Computed values

r2SCAN+D3 predicts that Ga2MgSe4 (I-4) has a net magnetic moment per formula unit of 0.00 μB.
r²SCAN gives Os3Hf2Si (P63/mmc) a net magnetic moment per formula unit of 0.00 μB.
r2SCAN+rVV10 gives BaCoSi (P4/nmm) a net magnetic moment per formula unit of 0.29 μB.
r²SCAN predicts that TaAcMgRaO6 (P42/mmc) has a net magnetic moment per formula unit of 0.00 μB.
r²SCAN predicts that K2B2S3O13 (P1) has a net magnetic moment per formula unit of 0.00 μB.
r2SCAN+rVV10 gives inverse spinel In2MgO4 (P4122) a net magnetic moment per formula unit of 0.00 μB.
HISS gives Hg2U (P6/mmm) (remark: other calculations of this phase find no net moment) a net magnetic moment per formula unit of 3.35 μB.
rev-vdW-DF2 gives Tl2HgO2 (P21/c) a net magnetic moment per formula unit of 0.00 μB.